Computed values

Calculations on Mg2CaBN3 (P63/mmc) with optB88-vdW yield a unit-cell volume of 205.3 Å³ and a number of atoms in the cell of 14. With DFT (r2SCAN), we obtain for Li2Zr4N5 (#164) a unit-cell volume (11 atoms) of 122.8 Å³ and a volume per atom of 11.16 Å³. Calculations on Li2InBS4 (#82) with DFT (PBEsol) yield a unit-cell volume (Z = 2) of 295.4 Å³. Calculations on GaAl5SbAs5 (#25) with DFT (r2SCAN) yield a unit-cell volume (12 atoms) of 286.1 Å³ and a volume per atom of 23.84 Å³. With r²SCAN+rVV10, we obtain for Mg2SeS (R-3m) a unit-cell volume (hexagonal axes) of 452.9 Å³ and a number of formula units Z of 6. With DFT (PBEsol), we obtain for CaCuPt4 (Cmmm) a unit-cell volume (12 atoms) of 205.2 Å³ and a volume per atom of 17.10 Å³. With rMS-RPBEl, we obtain for CaPdAgSi2 (I-4m2) a unit-cell volume of 183.0 Å³ and a number of atoms in the cell of 10. With r²SCAN+D4, we obtain for Al4Te2SeS (#156) a unit-cell volume of 219.3 Å³ and a number of formula units Z of 1. Calculations on Sr2Mg5Si3 (#99) with DFT (PBEsol) yield a unit-cell volume of 235.2 Å³ and a number of atoms in the cell of 10. Calculations on Ni5GaP (#123) with r²SCAN+rVV10 yield a unit-cell volume (Z = 1) of 78.05 Å³. With AM05, we obtain for alpha-PbO2-type germanium(IV) oxide a unit-cell volume (Z = 4) of 113.5 Å³. Calculations on BaFeO3 (#221) with LDA+U yield a unit-cell volume (Z = 1) of 58.56 Å³ and a volume per atom of 11.71 Å³. Calculations on Ba2SrSn3O9 (#123) with DFT (PBE) yield a unit-cell volume of 216.4 Å³ and a number of atoms in the cell of 15. With hybrid DFT (HSE06), we obtain for ordered InP0.25Sb0.75 (#156) a unit-cell volume of 261.0 Å³ and a number of atoms in the cell of 8. With r²SCAN+rVV10, we obtain for Tl3Br7Cl (Cm) a unit-cell volume of 705.5 Å³ and a number of atoms in the cell of 22. With DFT (r2SCAN), we obtain for Ba2TaO3N (#71) a unit-cell volume of 227.1 Å³ and a number of atoms in the cell of 14. Calculations on dicobalt carbide (#58) with MS-B86bl yield a unit-cell volume (Z = 2) of 53.31 Å³ and a volume per atom of 8.886 Å³. Calculations on wolframite-type ScTaO4 (P2/c) with MACE-MPA-0 (machine-learned potential) yield a unit-cell volume of 143.7 Å³, a number of formula units Z of 2 and a volume per atom of 11.97 Å³. With DFT (r2SCAN), we obtain for antifluorite Mg2Sn (Fm-3m) a unit-cell volume (12 atoms) of 309.1 Å³ and a volume per atom of 25.76 Å³. Calculations on Cd3(SH)S2Cl (#6) with r²SCAN+rVV10 yield a unit-cell volume of 187.7 Å³ and a number of formula units Z of 1. Calculations on Rh3Te4 (#12) with PET-OMat-S (machine-learned potential) yield a unit-cell volume of 314.5 Å³ and a number of formula units Z of 2. With AM05, we obtain for Li2ClF (P4/mmm) a unit-cell volume of 52.00 Å³, a number of atoms in the cell of 4 and a volume per atom of 13.00 Å³. Calculations on Ba2AuAs (Fm-3m) with DFT (r2SCAN) yield a unit-cell volume (Z = 4) of 508.8 Å³. With DFT-LDA, we obtain for TaNbC2 (P4/mmm) a unit-cell volume (4 atoms) of 42.92 Å³ and a volume per atom of 10.73 Å³.